DFT-r2SCAN gives Sr₂ZnGa₃Ge₄ (No. 115) an elastic constant (C11) of 89.5 GPa, an elastic constant (C12) of 64.6 GPa, an elastic constant (C13) of 31.7 GPa, an elastic constant (C33) of 114 GPa, an elastic constant (C44) of 40.4 GPa and an elastic constant (C66) of 19.1 GPa.
DFT-r2SCAN predicts that La₂PdAl₇ (No. 109) has an elastic constant (C11) of 135 GPa, an elastic constant (C12) of 37.7 GPa, an elastic constant (C13) of 64.2 GPa, an elastic constant (C33) of 136 GPa, an elastic constant (C44) of 59.3 GPa and an elastic constant (C66) of 56.1 GPa.
DFT-r2SCAN predicts that Y3Zn7Ga4 (C2/m) has an elastic constant (C44) of 67.6 GPa, an elastic constant (C55) of 42.7 GPa, an elastic constant (C66) of 65.8 GPa, an elastic constant (C15) of 0.2 GPa, an elastic constant (C25) of -18.1 GPa and an elastic constant (C35) of 18.4 GPa.
DFT-r2SCAN predicts that Na₄ZnP₆O₁₈·6H₂O (No. 2) has an elastic constant (C45) of 1.0 GPa, an elastic constant (C46) of -0.3 GPa and an elastic constant (C56) of -1.0 GPa.
r2SCAN+rVV10 predicts that BaYAgTeSe2 (Cmcm) (remark: elastically unstable) has an elastic constant (C11) of 97.6 GPa, an elastic constant (C12) of 32.4 GPa, an elastic constant (C13) of 17.9 GPa, an elastic constant (C22) of 59.8 GPa, an elastic constant (C23) of 20.2 GPa and an elastic constant (C33) of 78.0 GPa.
DFT-r2SCAN predicts that FeSiP₆ (No. 12) has an elastic constant (C46) of -4.0 GPa.
DFT-r2SCAN predicts that delafossite YCuO₂ (No. 166) has an elastic constant (C11) of 192 GPa, an elastic constant (C12) of 68.3 GPa, an elastic constant (C13) of 93.2 GPa, an elastic constant (C33) of 288 GPa, an elastic constant (C44) of 14.5 GPa and an elastic constant (C14) of -2.1 GPa.
r2SCAN+rVV10 predicts that DyCl3 (Cmcm) has an elastic constant (C44) of 9.0 GPa, an elastic constant (C55) of 32.8 GPa and an elastic constant (C66) of 14.1 GPa.
DFT-r2SCAN gives V2NiRh5 (I4/mmm) an elastic constant (C11) of 504 GPa, an elastic constant (C12) of 103 GPa, an elastic constant (C13) of 195 GPa, an elastic constant (C33) of 401 GPa, an elastic constant (C44) of 189 GPa and an elastic constant (C66) of 109 GPa.
DFT-r2SCAN gives ZrNb4 (C2/m) an elastic constant (C44) of 25.0 GPa, an elastic constant (C55) of 32.0 GPa, an elastic constant (C66) of 17.8 GPa, an elastic constant (C15) of 5.4 GPa, an elastic constant (C25) of -13.8 GPa and an elastic constant (C35) of 0.1 GPa.
r2SCAN+rVV10 gives vacancy-ordered double perovskite Cs2PtCl6 (Fm-3m) an elastic constant (C11) of 24.9 GPa, an elastic constant (C12) of 11.7 GPa and an elastic constant (C44) of 11.2 GPa.
DFT-r2SCAN gives SrHf(AsO4)2 (C2/m) an elastic constant (C46) of -14.9 GPa.
DFT-r2SCAN gives TaRhPt₄ (No. 12) an elastic constant (C44) of 107 GPa, an elastic constant (C55) of 96.3 GPa, an elastic constant (C66) of 110 GPa, an elastic constant (C15) of 27.4 GPa, an elastic constant (C25) of -36.9 GPa and an elastic constant (C35) of 0.9 GPa.
DFT-r2SCAN gives CaMgPt2P2 (Pmc21) an elastic constant (C11) of 130 GPa, an elastic constant (C12) of 41.1 GPa, an elastic constant (C13) of 45.8 GPa, an elastic constant (C22) of 301 GPa, an elastic constant (C23) of 115 GPa and an elastic constant (C33) of 255 GPa.
DFT-r2SCAN gives AsSO₅ (No. 2) an elastic constant (C45) of 16.6 GPa, an elastic constant (C46) of -2.5 GPa and an elastic constant (C56) of 12.8 GPa.
DFT-r2SCAN gives RhPdCu (P4/nmm) an elastic constant (C11) of 309 GPa, an elastic constant (C12) of 137 GPa, an elastic constant (C13) of 173 GPa, an elastic constant (C33) of 232 GPa, an elastic constant (C44) of 104 GPa and an elastic constant (C66) of 69.0 GPa.